First-principles data

HfZr$_{8}$ (#139) | r²SCAN | DOS at E$_{F}$ 1.44 per eV per atom
Cu$_{2}$O(SeO$_{4}$) (#15) | r²SCAN+U | first-neighbor distance r(Se–O) 1.62 angstrom | first-neighbor distance r(Cu–O) 1.96 angstrom
BaSrHgAs$_{2}$ (#36) | DFT-LDA (remark: doubtful: it includes the strain energy of another functional's geometry) | formation enthalpy -1.0 eV atom⁻¹
Sn$_{2}$TaSe$_{6}$ (#12) | r²SCAN+rVV10 | exfoliation energy per unit area 17.1 meV Å⁻² | per-atom exfoliation energy 71 meV per atom | exfoliation energy relative to a lower-energy bulk stacking 18.1 meV Å⁻² | density of states D(E$_{F}$) of the free-standing layer 0.18 per eV per atom | monolayer WF 5.35 eV
ordered YMg$_{0.5}$Zn$_{1.5}$Au$_{2}$ (#115) | r²SCAN | λ at the reflectance dip 400 nm | reflectance at the dip 40 %
ordered Co$_{4}$Sn$_{0.5}$Ge$_{0.5}$ (#12) | r²SCAN | lowest optical phonon frequency at Γ (imaginary shown as negative) 72.70 cm⁻¹
Sr$_{2}$AlRuO$_{6}$ (#225) | r²SCAN | energy above the convex hull 0.0 meV per atom | cohesion energy 5.67 eV atom⁻¹ | crystallographic density D$_{x}$ 5.82 g/cm³
MgPtO$_{3}$ (#12) | r²SCAN | phonon thermal conductivity κ$_{ph}$ in the direction where it is highest, from the Boltzmann equation with r2SCAN at 300 K 29.03 W m⁻¹ K⁻¹
Li$_{2}$B$_{4}$O$_{7}$ (lithium tetraborate) (#110), free holes | r²SCAN + SOC (remark: The holes are so heavy that they may hop rather than move in bands, which the calculation assumes) | Seebeck coefficient α for a doping density of 1e+18/cm³ at 300 K 768 μV K⁻¹ | Seebeck coefficient α for a doping density of 1e+19/cm³ at 300 K 570 μV K⁻¹ | Seebeck coefficient α for a doping density of 1e+20/cm³ at 300 K 372 μV K⁻¹ | Seebeck coefficient α for a doping density of 1e+21/cm³ at 300 K 173 μV K⁻¹
Dy$_{2}$Co$_{12}$P$_{7}$ (#174) | r²SCAN | resistivity–mean free path product along the worst axis 51.7 ×10⁻¹⁶ Ω m² | transport spin polarization 72 %
LaY2Sb3 (Immm) | r²SCAN+rVV10 | C11 110 GPa | C12 17.7 GPa | C13 59.7 GPa | C22 150 GPa | C23 18.0 GPa | C33 110 GPa
YSi$_{3}$ (101) surface (#139), terminated by half a layer of Si, with Y beneath | r²SCAN | outward displacement of the outermost Si atoms relative to the slab centre -0.02 angstrom
FrLiPo (#129), at 300 K | r²SCAN+rVV10 | third- to second-order force ratio F$_{3}$/F$_{2}$ in percent at classical thermal displacements 26 | 4ph percentage of the scattering rate of heat-carrying modes 14 | percentage of κ$_{lat}$ carried by phonon coherences 6
Y$_{6}$FeSi$_{2}$S$_{14}$ (#143) | r²SCAN | C11 112 GPa | C12 56.9 GPa | C13 58.7 GPa | C33 80.3 GPa | C44 44.0 GPa | C14 -1.1 GPa
Y8Ge3Te4Se (R-3m) | r²SCAN+rVV10 | resistivity–mean free path product along the worst axis 33.5 ×10⁻¹⁶ Ω m²
CsK$_{2}$Ag$_{3}$Bi$_{2}$ (#166) | r²SCAN shifted to the HSE06 gap + SOC | refractive index in the long-wavelength limit 3.09 | ion-clamped dielectric constant 9.55 | index of refraction at 589 nm 4.24 | birefringence Δn at long wavelengths 0.142 | refractive-index anisotropy at 589 nm 0.345 | absorption threshold for vertical transitions at α = 1 μm⁻¹ 1.23 eV